## CGeSi4 in P3m1
HSE06 hybrid DFT results
formation energy: 0.32 eV atom⁻¹

## crystalline Ti3WC4 on amorphous ZrO2 with 7 O/nm² between them
r2SCAN meta-GGA results
remark: a learned potential made the glass
metal work function after separation from the dielectric: 5.452 eV

## Pd3PtAg2 in P21/m
r2SCAN meta-GGA results
V/N: 15.7 Å³/atom

## GaAs/AlPSb (Sb fraction 0.1875) heterojunction, (001) orientation, at the in-plane lattice constant of GaAs
HSE06 + SOC results
VBO (GaAs − AlP0.8125Sb0.1875): 0.449 eV
computed bandgap of GaAs: 1.30 eV
computed bandgap of AlP0.8125Sb0.1875: 1.52 eV